First-principles data

According to BLYP, ordered Mg<sub>0.5</sub>Zn<sub>0.5</sub>S [No. 115] has a ΔE<sub>mix</sub> vs. F-43m ZnS and F-43m MgS of 9.642 meV per atom.